First-principles data

We ran PET-OMat-S (machine-learned potential) on Y2CoSn3 (space group Cm, #8) and found that its unit cell volume is 281.9 Å³, its number of atoms in the cell is 12 and its volume per atom is 23.49 Å³.
We ran GGA-PBEsol on Ba6CaAu (space group I4/mmm, #139) and found that its unit cell volume is 752.4 Å³ and its number of formula units Z is 2.
When Sc3As2Se (space group Immm, #71) is calculated with r²SCAN, the unit cell volume is 245.5 Å³ and the number of atoms in the cell is 12.
When Lu4Te2SeS (space group P2/m, #10) is calculated with HSEsol, the unit cell volume (8 atoms) is 186.8 Å³ and the volume per atom is 23.35 Å³.